| Compound | Space group | System | Theory | Remark | Result |
|---|---|---|---|---|---|
| Bi₂Au₃KCs₂ | R-3m | - | HSE06 | - | calculated smallest direct band-gap energy Eg,dir 1.86 eV; calculated band gap with SOC 1.29 eV; calculated spin-orbit-corrected direct band-gap energy 1.75 eV |
| CuMnSc₂Si₄ | Amm2 | - | r2SCAN | - | density of states within about 0.2 eV of the Fermi energy 0.459 states/eV per atom |
| AlNi₄Mn | C2/m | - | r2SCAN | - | elastic tensor component C11 281 GPa; elastic tensor component C12 173 GPa; elastic tensor component C13 90.2 GPa; elastic tensor component C22 226 GPa; elastic tensor component C23 159 GPa; elastic tensor component C33 281 GPa |
| zircon-type HfSiO₄ | - | silicon-on-hafnium antisite defect paired with an yttrium-for-hafnium substitution (Si_Hf–Y_Hf) | HSE06 | the host may rearrange around Si_Hf–Y_Hf(+1) | (+1/0) defect level above the top of the valence band 0.60 eV; (+1/0) defect level below the bottom of the conduction band 6.64 eV |
| HgMg₁₇Si₉ | R3 | temperature: 300, bands: hse06, carriers: holes, doping: 19 | strained cells' levels (r2SCAN, without spin-orbit coupling) | - | deformation potential constant for holes 2.5 eV |
| InMgAg₂Se₄ | I-4 | - | r2SCAN+rVV10 | - | main component Vzz of the EFG tensor at Mg 0.03 ×10²¹ V/m²; main component Vzz of the EFG tensor at In 0.18 ×10²¹ V/m²; EFG asymmetry parameter η at the In site 0.00; abs(CQ) for In 3.27 MHz; highest nuclear quadrupole resonance frequency of indium 0.545 MHz; main component Vzz of the EFG tensor at Se 13.1 ×10²¹ V/m² |
| BeNa₂SiO₄ | P2₁/c | beryllium vacancy (V_Be) | r2SCAN with HSE06 band edges | - | (-1/-2) defect level above the top of the valence band 3.37 eV; (-1/-2) defect level below the bottom of the conduction band 3.16 eV |
| FeZnF₅ | P2₁/c | - | r2SCAN+U | - | main component Vzz of the EFG tensor at Zn 6.72 ×10²¹ V/m²; EFG asymmetry parameter η at the Zn site 0.67; abs(CQ) for Zn 19.8 MHz; highest nuclear quadrupole resonance frequency of zinc 5.54 MHz; main component Vzz of the EFG tensor at Fe 3.37 ×10²¹ V/m²; EFG asymmetry parameter η at the Fe site 0.18 |